Simulation summary

| Formula | Symmetry | Case | Theory | Result |
|---|---|---|---|---|
| LiSCN | Pnma | - | r2SCAN | crystallographic density D_x 1.79 g/cc; formation energy with respect to competing phases 122 meV per atom; cohesive energy (E_coh) 4.68 eV atom⁻¹ |
| CaCN2 (11-20) surface | R-3m | 3.7 Å film | HSE06@PBE | theoretical direct band gap 4.590 eV |